Fe2CoNi in Fm-3m, double counting: fixed, bands: pbesol, kelvin: 600
functional: PBEsol+DMFT at 600 K with a fixed double counting, paramagnetic
calculated paramagnetic-phase band gap from dynamical mean-field theory: 0.0 eV
maximum persistent local magnetic moment along one axis in the paramagnetic state (DMFT): 2.45 Bohr magnetons
largest single-axis instantaneous local moment from dynamical mean-field theory: 2.70 Bohr magnetons